According to r2SCAN+U, Li8Mn2Pa2O11 in P1, #1 has a distance to the convex hull of 68 meV per atom, a density of 5.22 g/cc and a spin-orbit-corrected formation energy per atom of -2.618 eV/atom.

According to rSCAN, ZrTiSi in Ima2, #46 has a mean atomic volume of 17.5 Å³/atom.

At the r2SCAN+rVV10 level, Th7Te12 in P-6, #174 shows a computed E_g of 0.00 eV.

At the DFT-r2SCAN level, a (10-10)-oriented surface of La5Sn3 in P6_3/mcm, #193 (terminated by Sn over La) shows a tensile surface stress τ averaged over in-plane directions of 1.2 N/m.

According to DFT-PBEsol, AgSi2Bi2As in Cc has an electronic DOS in a window of about ±0.4 eV centered on the Fermi energy of 0.241 states/eV per atom.

According to DFT-r2SCAN, CeRu2Ge2 in I4/mmm has a CIELAB lightness L* of 76, an a* of -1, a CIE 1976 b* coordinate of 5 and a CIELAB chroma of 5.

At the r2SCAN+U+rVV10 level, K3Mn2Cl7 in I4/mmm shows an electric field gradient V_zz at Mn of -1.02 ×10²¹ V/m², an EFG asymmetry (Mn) of 0.00, a magnitude of C_Q(Mn) of 8.16 MHz and a highest-frequency Mn NQR line of 2.45 MHz.

At the DFT-r2SCAN level, RhIr3 in Pm-3m, #221 shows a ΔH_f of -0.01 eV/atom.

According to r2SCAN+rVV10, R-3m Ti5Al2C3(0001) on Fm-3m PbS(111) (remark: this method failed a lab check: work of separation) has an ideal work of separation (W_sep) of 3.47 J m-2.

At the DFT-r2SCAN level, Sc4AsSe4 in I4/m shows a mean Bader basin volume V_Bader of Sc of 11.1 Å³, a mean Bader basin volume V_Bader of As of 33.9 Å³ and a mean Bader basin volume V_Bader of Se of 31.0 Å³.

At the DFT-r2SCAN level, YTiTaIr2 in I-4m2 shows an electric field gradient V_zz at Ta of 16.9 ×10²¹ V/m², an EFG asymmetry (Ta) of 0.00, a magnitude of C_Q(Ta) of 1292 MHz and a highest-frequency Ta NQR line of 277 MHz.

At the DFT-r2SCAN level, Cu2HgSnSe2Te2 in P1 (P1 order with 50% unlike pairs) shows an electronic DOS in a window of about ±0.4 eV centered on the Fermi energy of 0.259 states/eV per atom and a configurational energy (C2 ordering taken as zero) of 44.94 meV per atom.